Calculated properties

## monoclinic La2Pd3Sn2 (space group C2/m)
DFT-r2SCAN results
cell volume (Z = 2): 324.5 Å³

## trigonal Ru2IrNi (space group P3m1)
WC results
cell volume V: 51.97 Å³
number of atoms in the cell: 4
volume per atom: 12.99 Å³